Calculated properties

* P3_121 GeO2(10-10)/single-layer WSe2: r2SCAN+rVV10 (remark: an idealized interface; this method failed its lab check) inverse interface capacitance with frozen ions 10.2 m²/F, added equivalent oxide thickness with frozen ions 3.5 Å
* P-3m1 La2O3(0001)/single-layer MoTe2: r2SCAN+rVV10 (remark: an idealized interface; this method failed its lab check) inverse interface capacitance with frozen ions 7.3 m²/F, added equivalent oxide thickness with frozen ions 2.5 Å
* P4/nmm LaOCl(001)/P6_3/mmc Ru(10-10): r2SCAN+rVV10 (remark: an idealized interface; this method failed its lab check) inverse interface capacitance with frozen ions -1.3 m²/F, added equivalent oxide thickness with frozen ions -0.5 Å
* Fm-3m ZrO2(110), distorted by relaxation, on P42/mnm RuO2(100): r2SCAN+rVV10 (remark: an idealized interface; this method failed its lab check) inverse interface capacitance with frozen ions 3.7 m²/F, added equivalent oxide thickness with frozen ions 1.3 Å